{"compound": "Al₂Sc₅", "space_group": "R-3m", "method": "r²SCAN", "Re(ε) at 633 nm": 1.2, "imaginary part of the relative permittivity at 633 nm": 22}
{"compound": "ScNi4Ge2", "space_group": "P42/mnm", "method": "r²SCAN", "Re(ε) at 633 nm": -6.8, "imaginary part of the relative permittivity at 633 nm": 19}
{"compound": "InOTi₃", "space_group": "Pm-3m", "method": "r²SCAN", "Re(ε) at 633 nm": 3.5, "imaginary part of the relative permittivity at 633 nm": 24}
{"compound": "AuCY₃", "space_group": "Pnma", "method": "r²SCAN", "Re(ε) at 633 nm": 2.5, "imaginary part of the relative permittivity at 633 nm": 14}